Computed values

[r2SCAN+rVV10] C1 N1 Se1 Tl1 [#129]: static dielectric constant κ = 16.5
[r²SCAN] Lu1 O4 P1 [#63]: static dielectric constant κ = 14.4
[r²SCAN] Li4 Na5 S12 Ta3 [#13]: static dielectric constant κ = 18.5
[GGA-PBE] Al3 Ga2 In1 N6 [#156], -2.4% biaxial strain parallel to (10-10): static dielectric constant κ = 9.9
[GGA-PBEsol] cubic K2SiF6 [#225], uniaxial strain ε = +1.5% along [111]: static dielectric constant κ = 6.2
[r2SCAN+rVV10] cubic Sb2O3: static dielectric constant κ = 10.0 [lab value: static permittivity 12.8 (senarmontite, at about 2 MHz)]
[r²SCAN] O6 Pb1 Si2 [#5]: static dielectric constant κ = 7.3
[GGA-PBEsol] Mg2OsH6 [Fm-3m], +3% biaxial strain in the (111) plane, other dimensions held: static dielectric constant κ = 20.3
[GGA-PBEsol] wurtzite LiBr: static dielectric constant κ = 4.8 [lab value: LiBr (Fm-3m): static permittivity 13.2 (single crystal, 293 K, at 1 kHz)]
[r2SCAN+D4] P2 S3 [#5]: static dielectric constant κ = 7.1
[PBE+D3(BJ)] Bi1 Br6 Sb1 [#5]: static dielectric constant κ = 13.5
[r²SCAN] B3 Ba1 H1 O6 [#4]: static dielectric constant κ = 7.1